DFT results

When trigonal Hf$_3$SnSe$_7$Te in P3m1 is calculated with r²SCAN+rVV10, the unit cell volume (Z = 1) is 315.7 Å³ and the volume per atom is 26.31 Å³.

When tetragonal LaReZn$_2$ in P4/mmm is calculated with PET-OMat-S (machine-learned potential), the unit cell volume is 76.49 Å³ and the number of atoms in the cell is 4.

We ran PBE on SrCdSi in P-6m2 and found that its unit cell volume (3 atoms) is 82.10 Å³ and its volume per atom is 27.37 Å³.

When hexagonal GdNiSn in P6$_3$/mmc is calculated with PET-OMat-S (machine-learned potential), the unit cell volume (6 atoms) is 127.5 Å³.